{"compound": "AlRhO3", "space_group": "P6_3/mmc, hexagonal", "method": "r2SCAN", "frequency shift per unit pressure of the highest Gamma-point phonon [cm⁻¹ per GPa]": 5.59, "mode Grüneisen parameter of the highest-frequency zone-center phonon": 1.84, "Raman pressure coefficient ∂ω/∂p (highest-frequency Raman line) [cm⁻¹ per GPa]": 4.33, "lowest mode Grüneisen parameter among Γ-point phonons above 50 cm⁻¹": 0.59, "bulk modulus under hydrostatic pressure [GPa]": 244, "highest zone-centre vibrational wavenumber excluding the longitudinal-optical (LO) shift [cm⁻¹]": 741}
{"compound": "Ti2CuH3", "space_group": "P4/nmm, tetragonal", "method": "r2SCAN", "frequency shift per unit pressure of the highest Gamma-point phonon [cm⁻¹ per GPa]": 8.34, "mode Grüneisen parameter of the highest-frequency zone-center phonon": 0.90, "Raman pressure coefficient ∂ω/∂p (highest-frequency Raman line) [cm⁻¹ per GPa]": 8.34, "lowest mode Grüneisen parameter among Γ-point phonons above 50 cm⁻¹": 0.90, "bulk modulus under hydrostatic pressure [GPa]": 150, "highest zone-centre vibrational wavenumber excluding the longitudinal-optical (LO) shift [cm⁻¹]": 1386}
{"compound": "Na5LiAl2F12", "space_group": "R3, rhombohedral", "method": "r2SCAN", "frequency shift per unit pressure of the highest Gamma-point phonon [cm⁻¹ per GPa]": 8.08, "mode Grüneisen parameter of the highest-frequency zone-center phonon": 0.66, "Raman pressure coefficient ∂ω/∂p (highest-frequency Raman line) [cm⁻¹ per GPa]": 8.08, "lowest mode Grüneisen parameter among Γ-point phonons above 50 cm⁻¹": -4.64, "bulk modulus under hydrostatic pressure [GPa]": 55, "highest zone-centre vibrational wavenumber excluding the longitudinal-optical (LO) shift [cm⁻¹]": 681}
{"compound": "Cs2LiBiO4", "space_group": "Cmc2_1, orthorhombic", "method": "r2SCAN", "frequency shift per unit pressure of the highest Gamma-point phonon [cm⁻¹ per GPa]": 11.03, "mode Grüneisen parameter of the highest-frequency zone-center phonon": 0.51, "Raman pressure coefficient ∂ω/∂p (highest-frequency Raman line) [cm⁻¹ per GPa]": 11.03, "lowest mode Grüneisen parameter among Γ-point phonons above 50 cm⁻¹": 0.09, "bulk modulus under hydrostatic pressure [GPa]": 31}
{"compound": "Ca2AcHF6", "space_group": "Imm2, orthorhombic", "method": "PBEsol", "frequency shift per unit pressure of the highest Gamma-point phonon [cm⁻¹ per GPa]": 12.89, "mode Grüneisen parameter of the highest-frequency zone-center phonon": 1.18, "Raman pressure coefficient ∂ω/∂p (highest-frequency Raman line) [cm⁻¹ per GPa]": 12.89, "lowest mode Grüneisen parameter among Γ-point phonons above 50 cm⁻¹": 1.10, "bulk modulus under hydrostatic pressure [GPa]": 93, "highest zone-centre vibrational wavenumber excluding the longitudinal-optical (LO) shift [cm⁻¹]": 1013}